1. CuCoAlO4 in P41: r2SCAN+U electric field gradient V_zz at Cu -25.9 ×10²¹ V/m², η of the EFG at Cu 0.59, magnitude of C_Q(Cu) 138 MHz, highest ν_NQR(Cu) 72.8 MHz, electric field gradient V_zz at Co 0.96 ×10²¹ V/m², η of the EFG at Co 0.96
2. B7PAs2Sb4 in R3m: r2SCAN meta-GGA ΔE_f 0.2 eV/atom
3. Al6Ge5 in R-3c: r2SCAN meta-GGA dE_g/dT at 300 K -0.49 meV/K, band gap ZPR -66 meV, vibrational correction to the energy gap at 300 K including zero-point motion -173 meV, change in band gap from 0 to 300 K -107 meV, mean ε_∞ 27.40
4. CsTl(SO4)2 in P-3: r2SCAN meta-GGA formation energy relative to the convex hull 0.0 meV atom⁻¹, cohesive energy (E_coh) 4.13 eV/atom, mass density 4.46 g/cc, formation enthalpy with spin-orbit coupling -1.507 eV/atom